At the r2SCAN level, the Co-Ir compound Co₄Ir in Imma, orthorhombic shows an average Bader charge of Co of 0.21 e and an average Bader charge of Ir of -0.83 e.
According to r2SCAN, Sc₂Al₃Si₂ (scandium aluminum silicide) in C2/m, monoclinic has an average Bader charge of Sc of 1.43 e, an average Bader charge of Al of 0.41 e and an average Bader charge of Si of -2.04 e.
According to r2SCAN, Y3IrGa5 in P-62m has an average Bader charge of Y of 1.62 e, an average Bader charge of Ir of -1.74 e and an average Bader charge of Ga of -0.62 e.
At the r2SCAN level, the Sr-Au-Zn compound SrAu₆Zn₆ in Immm, orthorhombic shows an average Bader charge of Sr of 1.41 e, an average Bader charge of Au of -0.62 e and an average Bader charge of Zn of 0.39 e.
According to r2SCAN, Sr₂Cu₂Si (strontium copper silicide) in C2/c, monoclinic has an average Bader charge of Sr of 1.27 e, an average Bader charge of Cu of -0.75 e and an average Bader charge of Si of -1.06 e.
At the r2SCAN+U level, Li₄FeRuO₆ (lithium iron ruthenium oxide) in C2, monoclinic shows an average Bader charge of Li of 0.90 e, an average Bader charge of Fe of 1.89 e, an average Bader charge of Ru of 2.07 e and an average Bader charge of O of -1.26 e.
At the r2SCAN level, the Ba-Mg-Rh compound BaMg₃Rh₂ in Cmcm, orthorhombic shows an average Bader charge of Ba of 1.05 e, an average Bader charge of Mg of 1.34 e and an average Bader charge of Rh of -2.53 e.
At the r2SCAN+rVV10 level, C₈H₁₀Cl₂N₆Zn in C2/c, monoclinic shows an average Bader charge of Zn of 1.19 e, an average Bader charge of C of 0.69 e, an average Bader charge of N of -1.32 e, an average Bader charge of H of 0.26 e and an average Bader charge of Cl of -0.69 e.
At the r2SCAN level, the Ca-Zn-Al compound Ca₄ZnAl in P4/mmm, tetragonal shows an average Bader charge of Ca of 1.14 e, an average Bader charge of Zn of -2.42 e and an average Bader charge of Al of -2.14 e.
According to r2SCAN+U, AgCuO₂ (silver copper oxide) in P2/m, monoclinic has an average Bader charge of Ag of 0.88 e, an average Bader charge of Cu of 1.11 e and an average Bader charge of O of -1.00 e.
According to r2SCAN, the Sc-Ir-Zn compound Sc₃Ir₄Zn in R3̄m, rhombohedral has an average Bader charge of Sc of 1.62 e, an average Bader charge of Ir of -1.34 e and an average Bader charge of Zn of 0.48 e.
According to r2SCAN, SrCaU₂O₈ (strontium calcium uranium oxide) in R3̄m, rhombohedral has an average Bader charge of Sr of 1.64 e, an average Bader charge of Ca of 1.63 e, an average Bader charge of U of 2.99 e and an average Bader charge of O of -1.16 e.
According to r2SCAN, the Fe-Ir compound Fe₇Ir in Im3̄m, cubic has an average Bader charge of Fe of 0.18 e and an average Bader charge of Ir of -1.29 e.
At the r2SCAN level, SmCo2B2 in I4/mmm shows an average Bader charge of Sm of 1.61 e, an average Bader charge of Co of -0.19 e and an average Bader charge of B of -0.62 e.
According to r2SCAN+U, MgTi₂VO₆ (magnesium titanium vanadium oxide) in R3, rhombohedral has an average Bader charge of Mg of 1.76 e, an average Bader charge of Ti of 2.33 e, an average Bader charge of V of 1.66 e and an average Bader charge of O of -1.35 e.
At the r2SCAN level, the V-Ni-Rh compound V₂Ni₉Rh in P4/mmm, tetragonal shows an average Bader charge of V of 1.16 e, an average Bader charge of Ni of -0.22 e and an average Bader charge of Rh of -0.37 e.